Simulation summary

Compound & Symmetry & Functional & Calculated band gap [eV] \\
\hline
rhombohedral CdIn$_{2}$GeO$_{6}$ & R$\bar{3}$ & HSE & 2.54 \\